Computed values

r2SCAN+rVV10 run on rhombohedral GeSb₂Te₄ (0001)/cubic Si (110) junction, lattice match 3 finished: interfacial work of separation = 0.931 J m⁻², smallest cross-interface atomic separation = 2.59 angstrom, dipole-induced potential shift at the interface = -0.0938 eV
r2SCAN+rVV10 run on orthorhombic SiB₃ (110)/orthorhombic Cu₃PSe₄ (010) junction finished: interfacial work of separation = 1.33 J m⁻², smallest cross-interface atomic separation = 2.00 angstrom, dipole-induced potential shift at the interface = -0.489 eV
r2SCAN+rVV10 run on hexagonal Pt₂Ge (101̄1)/hexagonal AlN (101̄0) junction (remark: this method failed a lab check: work of separation) finished: interfacial work of separation = 2.39 J m⁻²
r2SCAN+rVV10 run on hexagonal WC (101̄0)/tetragonal MnAl (101) junction finished: interfacial work of separation = 4.36 J m⁻², smallest cross-interface atomic separation = 1.89 angstrom, work function of WC minus that of MnAl = 0.71 eV
r2SCAN+rVV10 run on tetragonal TaO₂ (100)/tetragonal Ba₂HfS₄ (001) junction (remark: this method failed a lab check: work of separation) finished: interfacial work of separation = 0.863 J m⁻²
r2SCAN+rVV10 run on monoclinic MgWO₄ (010)/tetragonal CuInS₂ (101) junction, lattice match 2 finished: interfacial work of separation = 0.469 J m⁻², smallest cross-interface atomic separation = 2.09 angstrom, dipole-induced potential shift at the interface = -0.578 eV
r2SCAN+rVV10 run on trigonal CuScS₂ (112̄0)/orthorhombic Cu₂MgSiS₄ (110) junction finished: interfacial work of separation = 0.52 J m⁻², smallest cross-interface atomic separation = 2.29 angstrom, dipole-induced potential shift at the interface = -0.30 eV
r2SCAN+rVV10 run on P63/mmc Ti(10-11) on Pm-3m ErMg(110) finished: interfacial work of separation = 2.87 J m⁻², smallest cross-interface atomic separation = 2.90 angstrom, work function of Ti minus that of ErMg = 0.113 eV